We ran DFT (r2SCAN) on the lanthanum scandium arsenide LaScAs2 (#166) and found that its EFG Vzz (La) is 0.22 ×10²¹ V/m², its La-site field-gradient asymmetry parameter is 0.00, its absolute value of eQV_zz/h at the lanthanum nucleus is 1.11 MHz, its highest La NQR frequency is 0.239 MHz, its EFG Vzz (Sc) is 0.02 ×10²¹ V/m² and its EFG Vzz (As) is 0.27 ×10²¹ V/m².

When RhIr2Zn3Ga3 (P-62m) is calculated with DFT (r2SCAN), the EFG Vzz (Zn) is -4.97 ×10²¹ V/m², the Zn-site field-gradient asymmetry parameter is 0.29, the absolute value of eQV_zz/h at the zinc nucleus is 14.7 MHz, the highest Zn NQR frequency is 4.33 MHz, the EFG Vzz (Ga) is 8.50 ×10²¹ V/m² and the Ga-site field-gradient asymmetry parameter is 0.65.

We ran DFT (r2SCAN) on Zr5Mn intermetallic (#12) and found that its EFG Vzz (Mn) is 1.73 ×10²¹ V/m², its Mn-site field-gradient asymmetry parameter is 0.08, its absolute value of eQV_zz/h at the manganese nucleus is 13.8 MHz and its highest Mn NQR frequency is 4.14 MHz.

We ran r2SCAN+rVV10 on CsHgIBr2 (P21/m) and found that its EFG Vzz (Cs) is 1.47 ×10²¹ V/m², its Cs-site field-gradient asymmetry parameter is 0.90, its absolute value of eQV_zz/h at the cesium nucleus is 0.122 MHz, its highest Cs NQR frequency is 0.024 MHz, its EFG Vzz (I) is 70.0 ×10²¹ V/m² and its I-site field-gradient asymmetry parameter is 0.02.